{"formula": "Cu2SiSe2S", "sg": "Cmc21", "xc": "DFT (r2SCAN)", "root-mean-square displacement of Cu along one axis at 298 K [Å]": 0.124, "root-mean-square displacement of Si along one axis at 298 K [Å]": 0.087, "root-mean-square displacement of Se along one axis at 298 K [Å]": 0.094, "root-mean-square displacement of S along one axis at 298 K [Å]": 0.090}
{"formula": "BiScO4 (bismuth scandium oxide)", "sg": "P2/c", "xc": "DFT (r2SCAN)", "root-mean-square displacement of Bi along one axis at 298 K [Å]": 0.059, "root-mean-square displacement of Sc along one axis at 298 K [Å]": 0.068, "root-mean-square displacement of O along one axis at 298 K [Å]": 0.081}
{"formula": "Sr3CaMn2O8 (strontium calcium manganese oxide)", "sg": "P4mm", "xc": "r2SCAN+U", "root-mean-square displacement of Sr along one axis at 298 K [Å]": 0.067, "root-mean-square displacement of Ca along one axis at 298 K [Å]": 0.090, "root-mean-square displacement of Mn along one axis at 298 K [Å]": 0.052, "root-mean-square displacement of O along one axis at 298 K [Å]": 0.086}
{"formula": "intermetallic NiCu7", "sg": "Fm-3m", "xc": "DFT (r2SCAN)", "root-mean-square displacement of Ni along one axis at 298 K [Å]": 0.074, "root-mean-square displacement of Cu along one axis at 298 K [Å]": 0.076}
{"formula": "Rb2CrF5 (rubidium chromium fluoride)", "sg": "Pnma", "xc": "r2SCAN+U", "root-mean-square displacement of Rb along one axis at 298 K [Å]": 0.127, "root-mean-square displacement of Cr along one axis at 298 K [Å]": 0.088, "root-mean-square displacement of F along one axis at 298 K [Å]": 0.130}
{"formula": "Ra2MnCl6 (radium manganese chloride)", "sg": "P2_1/c", "xc": "r2SCAN+U+rVV10", "root-mean-square displacement of Ra along one axis at 298 K [Å]": 0.128, "root-mean-square displacement of Mn along one axis at 298 K [Å]": 0.132, "root-mean-square displacement of Cl along one axis at 298 K [Å]": 0.142}
{"formula": "rhombohedral caesium germanium bromide", "sg": "R3m", "xc": "r2SCAN+rVV10", "root-mean-square displacement of Cs along one axis at 298 K [Å]": 0.208, "root-mean-square displacement of Ge along one axis at 298 K [Å]": 0.135, "root-mean-square displacement of Br along one axis at 298 K [Å]": 0.200}
{"formula": "Nb4VS8", "sg": "P63/mmc", "xc": "DFT (r2SCAN)", "root-mean-square displacement of Nb along one axis at 298 K [Å]": 0.061, "root-mean-square displacement of V along one axis at 298 K [Å]": 0.068, "root-mean-square displacement of S along one axis at 298 K [Å]": 0.070}